monoclinic Rb₃Sb₂Se₆Y (C2/m) was studied in r2SCAN+rVV10, where its Y–Se nearest-neighbor distance equals 2.88 Å, its Sb–Se nearest-neighbor distance equals 2.90 Å and its Rb–Se nearest-neighbor distance equals 3.40 Å.
Within DFT (r2SCAN), Ti3Al5 (P4/mmm) is found to have a dNN(Al–Al) of 2.76 Å, a Ti–Al nearest-neighbor distance of 2.76 Å and a dNN(Ti–Ti) of 2.76 Å.
Within r2SCAN+rVV10, orthorhombic C₈H₅ClIN₃ (Pna2₁) is found to have a C–H nearest-neighbor distance of 1.08 Å, a C–N nearest-neighbor distance of 1.33 Å, a dNN(N–N) of 1.33 Å, a dNN(C–C) of 1.39 Å, a C–Cl nearest-neighbor distance of 1.74 Å and a C–I nearest-neighbor distance of 2.06 Å.
Ni4Cu (Immm) was studied in DFT (r2SCAN), where its dNN(Ni–Ni) equals 2.44 Å and its dNN(Cu–Cu) equals 2.47 Å.
Within r2SCAN+rVV10, orthorhombic antiperovskite OSiSr₃ is found to have a Sr–O nearest-neighbor distance of 2.54 Å and a Sr–Si nearest-neighbor distance of 3.19 Å.
Within r2SCAN+rVV10, monoclinic Na₂Se₆Sn₃Zr (C2/m) is found to have a Zr–Se nearest-neighbor distance of 2.70 Å, a Sn–Se nearest-neighbor distance of 2.86 Å and a Na–Se nearest-neighbor distance of 2.95 Å.
tetragonal AgCu₂Se₄Te (I4̄2m) was studied in r2SCAN+rVV10, where its Cu–Se nearest-neighbor distance equals 2.38 Å, its Ag–Se nearest-neighbor distance equals 2.62 Å and its Te–Se nearest-neighbor distance equals 2.69 Å.
monoclinic F₄LiTlZn (P2₁/m) was studied in DFT (r2SCAN), where its Li–F nearest-neighbor distance equals 1.84 Å, its Zn–F nearest-neighbor distance equals 1.86 Å and its Tl–F nearest-neighbor distance equals 2.70 Å.